DFT (r2SCAN) predicts that triclinic Sn2Ge3C5Si2 in P1 has an average distance between C and its 4 nearest neighbours of 1.997 angstrom.